Within DFT-r2SCAN, Li5 O5 Ta1 (C2/m, no. 12) is found to have an ω_max of 886 cm^-1, a highest zone-centre LO frequency of 828 cm^-1, a mean vibrational frequency of 391 cm^-1, a Θ_D from the first moment of the phonon DOS of 750 K, a largest phonon band gap of 28 cm^-1 and a zero-point energy of 72.7 meV atom⁻¹.
Within DFT-r2SCAN, Ir7 Ni1 (Fm-3m, no. 225) is found to have an ω_max of 212 cm^-1, a mean vibrational frequency of 148 cm^-1, a Θ_D from the first moment of the phonon DOS of 284 K, a largest phonon band gap of 0 cm^-1, a zero-point energy of 27.5 meV atom⁻¹ and a c_v at 298 K of 0.136 J g⁻¹ K⁻¹.
Co1 O6 Te1 Zn2 (C2/c, no. 15) was studied in r²SCAN+U, where its ω_max equals 754 cm^-1, its highest zone-centre LO frequency equals 754 cm^-1, its mean vibrational frequency equals 364 cm^-1, its Θ_D from the first moment of the phonon DOS equals 697 K, its largest phonon band gap equals 33 cm^-1 and its zero-point energy equals 67.6 meV atom⁻¹.
Ge1 Mg1 O4 Zn1 (P4₁22, no. 91) was studied in DFT-r2SCAN, where its ω_max equals 739 cm^-1, its highest zone-centre LO frequency equals 739 cm^-1, its mean vibrational frequency equals 402 cm^-1, its Θ_D from the first moment of the phonon DOS equals 771 K, its largest phonon band gap equals 0 cm^-1 and its zero-point energy equals 74.7 meV atom⁻¹.
Within r²SCAN+U, Ba2 H6 Ni1 O6 (P2₁/c, no. 14) is found to have an ω_max of 3749 cm^-1, a highest zone-centre LO frequency of 3749 cm^-1, a mean vibrational frequency of 816 cm^-1, a Θ_D from the first moment of the phonon DOS of 1565 K, a largest phonon band gap of 2763 cm^-1 and a zero-point energy of 151.7 meV atom⁻¹.
Within r²SCAN+U, Co1 Na3 O3 (P-1, no. 2) is found to have an ω_max of 715 cm^-1, a highest zone-centre LO frequency of 713 cm^-1, a mean vibrational frequency of 285 cm^-1, a Θ_D from the first moment of the phonon DOS of 547 K, a largest phonon band gap of 69 cm^-1 and a zero-point energy of 53.0 meV atom⁻¹.
Within DFT-r2SCAN, CaPdVO5 (P-1) (remark: may be too low, without LO-TO splitting) is found to have an ω_max of 908 cm^-1.
Within r²SCAN+U+rVV10, C₂H₆NiO₆ (nickel(II) formate dihydrate) (P2₁/c, no. 14) is found to have an ω_max of 3492 cm^-1, a highest zone-centre LO frequency of 3492 cm^-1, a mean vibrational frequency of 998 cm^-1, a Θ_D from the first moment of the phonon DOS of 1915 K, a largest phonon band gap of 1333 cm^-1 and a zero-point energy of 185.7 meV atom⁻¹.
Within DFT-r2SCAN, SrCeN2 (R-3m) is found to have an ω_max of 514 cm^-1, a highest zone-centre LO frequency of 509 cm^-1, a mean vibrational frequency of 228 cm^-1, a Θ_D from the first moment of the phonon DOS of 437 K, a largest phonon band gap of 0 cm^-1 and a zero-point energy of 42.4 meV atom⁻¹.
Fe1 O6 Pd2 (P-31m, no. 162) was studied in r²SCAN+rVV10 (remark: may be too low, without LO-TO splitting), where its ω_max equals 608 cm^-1.
Br6 K4 Mn1 (R-3c, no. 167) was studied in r²SCAN+U+rVV10, where its ω_max equals 192 cm^-1, its highest zone-centre LO frequency equals 192 cm^-1, its mean vibrational frequency equals 100 cm^-1, its Θ_D from the first moment of the phonon DOS equals 192 K, its largest phonon band gap equals 0 cm^-1 and its zero-point energy equals 18.6 meV atom⁻¹.
Al1 Cu1 Se1 Te1 (Cc, no. 9) was studied in DFT-r2SCAN, where its ω_max equals 363 cm^-1, its highest zone-centre LO frequency equals 363 cm^-1, its mean vibrational frequency equals 171 cm^-1, its Θ_D from the first moment of the phonon DOS equals 328 K, its largest phonon band gap equals 106 cm^-1 and its zero-point energy equals 31.8 meV atom⁻¹.
Ba1 Si4 Sr1 (Pnma, no. 62) was studied in DFT-r2SCAN, where its ω_max equals 507 cm^-1, its mean vibrational frequency equals 193 cm^-1, its Θ_D from the first moment of the phonon DOS equals 370 K, its largest phonon band gap equals 120 cm^-1, its zero-point energy equals 35.9 meV atom⁻¹ and its c_v at 298 K equals 0.402 J g⁻¹ K⁻¹.
cubic YOF (F-43m) was studied in DFT-r2SCAN, where its ω_max equals 564 cm^-1, its highest zone-centre LO frequency equals 564 cm^-1, its mean vibrational frequency equals 304 cm^-1, its Θ_D from the first moment of the phonon DOS equals 584 K, its largest phonon band gap equals 37 cm^-1 and its zero-point energy equals 56.6 meV atom⁻¹.
Within r²SCAN+rVV10, C2H13B11KNO (C2/m) is found to have an ω_max of 3192 cm^-1, a highest zone-centre LO frequency of 3192 cm^-1, a mean vibrational frequency of 1022 cm^-1, a Θ_D from the first moment of the phonon DOS of 1961 K, a largest phonon band gap of 832 cm^-1 and a zero-point energy of 190.1 meV atom⁻¹.
Ba1 S4 Y2 (Cmcm, no. 63) was studied in r²SCAN+rVV10, where its ω_max equals 365 cm^-1, its highest zone-centre LO frequency equals 365 cm^-1, its mean vibrational frequency equals 181 cm^-1, its Θ_D from the first moment of the phonon DOS equals 348 K, its largest phonon band gap equals 0 cm^-1 and its zero-point energy equals 33.7 meV atom⁻¹.
Ag1 Cr1 O4 Pd1 (Imma, no. 74) was studied in r²SCAN+U, where its ω_max equals 610 cm^-1, its mean vibrational frequency equals 359 cm^-1, its Θ_D from the first moment of the phonon DOS equals 689 K, its largest phonon band gap equals 0 cm^-1, its zero-point energy equals 66.8 meV atom⁻¹ and its c_v at 298 K equals 0.402 J g⁻¹ K⁻¹.
Within DFT-r2SCAN, SnP₃ (tin triphosphide) (R-3m, no. 166) is found to have an ω_max of 418 cm^-1, a mean vibrational frequency of 229 cm^-1, a Θ_D from the first moment of the phonon DOS of 439 K, a largest phonon band gap of 59 cm^-1, a zero-point energy of 42.5 meV atom⁻¹ and a c_v at 298 K of 0.417 J g⁻¹ K⁻¹.
Sr2Np2O7 (P21/m) was studied in DFT-r2SCAN, where its ω_max equals 737 cm^-1, its highest zone-centre LO frequency equals 722 cm^-1, its mean vibrational frequency equals 287 cm^-1, its Θ_D from the first moment of the phonon DOS equals 550 K, its largest phonon band gap equals 0 cm^-1 and its zero-point energy equals 53.3 meV atom⁻¹.
Within DFT-r2SCAN, Mg1 Pt1 Sr1 (Pnma, no. 62) is found to have an ω_max of 251 cm^-1, a mean vibrational frequency of 132 cm^-1, a Θ_D from the first moment of the phonon DOS of 253 K, a largest phonon band gap of 45 cm^-1, a zero-point energy of 24.6 meV atom⁻¹ and a c_v at 298 K of 0.234 J g⁻¹ K⁻¹.
Bi1 Ca4 N1 Te1 (Cmcm, no. 63) was studied in r²SCAN+rVV10, where its ω_max equals 477 cm^-1, its mean vibrational frequency equals 179 cm^-1, its Θ_D from the first moment of the phonon DOS equals 344 K, its largest phonon band gap equals 0 cm^-1, its zero-point energy equals 33.3 meV atom⁻¹ and its c_v at 298 K equals 0.316 J g⁻¹ K⁻¹.
Er3 Ga1 S6 (Cmc2₁, no. 36) was studied in DFT-r2SCAN, where its ω_max equals 387 cm^-1, its highest zone-centre LO frequency equals 387 cm^-1, its mean vibrational frequency equals 198 cm^-1, its Θ_D from the first moment of the phonon DOS equals 380 K, its largest phonon band gap equals 9 cm^-1 and its zero-point energy equals 36.9 meV atom⁻¹.
Within r²SCAN+rVV10, C₁₀H₆Cl₆CoN₂ (P-4b2, no. 117) is found to have an ω_max of 3207 cm^-1, a mean vibrational frequency of 854 cm^-1, a Θ_D from the first moment of the phonon DOS of 1638 K, a largest phonon band gap of 1602 cm^-1, a zero-point energy of 158.8 meV atom⁻¹ and a c_v at 298 K of 0.739 J g⁻¹ K⁻¹.
As1 S1 Se1 (P2₁, no. 4) was studied in r²SCAN+rVV10, where its ω_max equals 370 cm^-1, its highest zone-centre LO frequency equals 370 cm^-1, its mean vibrational frequency equals 172 cm^-1, its Θ_D from the first moment of the phonon DOS equals 330 K, its largest phonon band gap equals 26 cm^-1 and its zero-point energy equals 31.9 meV atom⁻¹.
Ag1 Ca1 F6 La1 (P3, no. 143) was studied in DFT-r2SCAN, where its ω_max equals 426 cm^-1, its highest zone-centre LO frequency equals 426 cm^-1, its mean vibrational frequency equals 220 cm^-1, its Θ_D from the first moment of the phonon DOS equals 421 K, its largest phonon band gap equals 0 cm^-1 and its zero-point energy equals 40.9 meV atom⁻¹.
Within DFT-r2SCAN, Ag1 Mg1 O6 Pt2 (Cmmm, no. 65) is found to have an ω_max of 721 cm^-1, a highest zone-centre LO frequency of 699 cm^-1, a mean vibrational frequency of 377 cm^-1, a Θ_D from the first moment of the phonon DOS of 723 K, a largest phonon band gap of 0 cm^-1 and a zero-point energy of 70.1 meV atom⁻¹.
Ca4 F10 V1 (C2/m, no. 12) was studied in r²SCAN+U, where its ω_max equals 488 cm^-1, its highest zone-centre LO frequency equals 484 cm^-1, its mean vibrational frequency equals 260 cm^-1, its Θ_D from the first moment of the phonon DOS equals 499 K, its largest phonon band gap equals 0 cm^-1 and its zero-point energy equals 48.4 meV atom⁻¹.
Nb1 O6 V2 (P1, no. 1) was studied in r²SCAN+U, where its ω_max equals 879 cm^-1, its highest zone-centre LO frequency equals 873 cm^-1, its mean vibrational frequency equals 396 cm^-1, its Θ_D from the first moment of the phonon DOS equals 759 K, its largest phonon band gap equals 0 cm^-1 and its zero-point energy equals 73.6 meV atom⁻¹.
Rb2BaPt2(CN)8 (P4/mmm) was studied in DFT-r2SCAN, where its ω_max equals 2230 cm^-1, its mean vibrational frequency equals 496 cm^-1, its Θ_D from the first moment of the phonon DOS equals 952 K, its largest phonon band gap equals 1649 cm^-1, its zero-point energy equals 92.3 meV atom⁻¹ and its c_v at 298 K equals 0.430 J g⁻¹ K⁻¹.
MgHg2CdS4 (I-42m) was studied in r²SCAN+rVV10, where its ω_max equals 365 cm^-1, its highest zone-centre LO frequency equals 365 cm^-1, its mean vibrational frequency equals 180 cm^-1, its Θ_D from the first moment of the phonon DOS equals 346 K, its largest phonon band gap equals 47 cm^-1 and its zero-point energy equals 33.6 meV atom⁻¹.
Au1 F6 Ir1 (P-1, no. 2) was studied in r²SCAN+rVV10, where its ω_max equals 641 cm^-1, its highest zone-centre LO frequency equals 641 cm^-1, its mean vibrational frequency equals 278 cm^-1, its Θ_D from the first moment of the phonon DOS equals 533 K, its largest phonon band gap equals 101 cm^-1 and its zero-point energy equals 51.7 meV atom⁻¹.
Ge3 Si1 Ti2 (Pmma, no. 51) was studied in DFT-r2SCAN, where its ω_max equals 337 cm^-1, its mean vibrational frequency equals 213 cm^-1, its Θ_D from the first moment of the phonon DOS equals 410 K, its largest phonon band gap equals 0 cm^-1, its zero-point energy equals 39.7 meV atom⁻¹ and its c_v at 298 K equals 0.398 J g⁻¹ K⁻¹.